Laboratory data

composition & method & unit cell volume [Å³] \\
\hline
NiCr2O4 (spinel, Fd-3m, Z = 8) & experiment & 575.1 \\